compound, space group, functional, remark, result
Er6C3Te2, C2/m, r2SCAN, 4f moments left out; the magnetic order is undecided, highest magnetic moment on any atom 0.03 Bohr magnetons; saturation magnetization 0.06 T; abs(P(EF)) 21 %
zinc hexafluorogermanate, R-3, r2SCAN, -, average on-site IFC (Zn) 167 N/m; average on-site IFC (Ge) 591 N/m; average on-site IFC (F) 162 N/m